{"formula": "Al4RuCaSi2", "sg": "P4/mmm", "xc": "r2SCAN", "ΔE_hull [meV atom⁻¹]": 59, "cohesive energy per atom [eV atom⁻¹]": 4.46, "N(EF) [per eV per atom]": 0.25, "Sommerfeld parameter γ from the bare DOS at EF [mJ/(mol K²)]": 4.80, "theoretical density [g/cm^3]": 3.56}
{"formula": "ScHf3Co4", "sg": "Pmmm", "xc": "r2SCAN", "ΔE_hull [meV atom⁻¹]": 0.0, "cohesive energy per atom [eV atom⁻¹]": 5.66, "N(EF) [per eV per atom]": 0.40, "Sommerfeld parameter γ from the bare DOS at EF [mJ/(mol K²)]": 7.52, "theoretical density [g/cm^3]": 10.71, "formation enthalpy with spin-orbit coupling [eV atom⁻¹]": -0.414}
{"formula": "Sc6ON2", "sg": "C2/m", "xc": "r2SCAN", "ΔE_hull [meV atom⁻¹]": 95, "cohesive energy per atom [eV atom⁻¹]": 5.71, "N(EF) [per eV per atom]": 0.55, "Sommerfeld parameter γ from the bare DOS at EF [mJ/(mol K²)]": 11.70, "theoretical density [g/cm^3]": 3.67}
{"formula": "BiAg2Pd", "sg": "F-43m", "xc": "r2SCAN", "ΔE_hull [meV atom⁻¹]": 118, "cohesive energy per atom [eV atom⁻¹]": 3.06, "N(EF) [per eV per atom]": 0.26, "Sommerfeld parameter γ from the bare DOS at EF [mJ/(mol K²)]": 2.44, "theoretical density [g/cm^3]": 11.43, "formation enthalpy with spin-orbit coupling [eV atom⁻¹]": 0.013}